formula	symmetry	functional	remark	total magnetic moment [μB per formula unit]
Ba6 N1 S1 Sn2	Fm-3m	r2SCAN+rVV10	-	0.23
TlOCl (thallium oxychloride)	Pmmn	HSE06+D3	-	0.00
Ca1 F6 Mo1	P-1	r2SCAN+U	the magnetic order is undecided	2.0
Ba1 Cr1 O6 P1	P312	DFT-PBEsol	another spin order may be lower	1.00
MnSn₂ (manganese distannide)	I4/mcm	LAK	in its own antiferromagnetic order	0.00
Na5LiBi2	Pmm2	r2SCAN+rVV10	-	0.00
Cl4 Li2 Mg1	Pc	DFT-PBEsol	-	0.00
Mg2Sn3O8	P63mc	hybrid DFT (HSE06)	-	0.00